First-principles data

formula & space group & system & method & remark & formation energy with Fermi level at valence band top (charge +2) [eV] & formation energy with Fermi level at valence band top (charge +1) [eV] & formation energy with Fermi level at valence band top (charge 0) [eV] & formation energy with Fermi level at valence band top (charge -1) [eV] & formation energy with Fermi level at valence band top (charge -2) [eV] & formation energy with Fermi level at valence band top (charge -3) [eV] \\
\hline
Zn$_2$GeSiP$_4$ & I$\bar{4}$ & Ge-site vacancy (VGe), at the chemical potential limit most favorable to the defect & r2SCAN with HSE06 band edges & further charges may be stable & 1.40 & 1.82 & 2.57 & 4.63 & 5.87 & 7.45 \\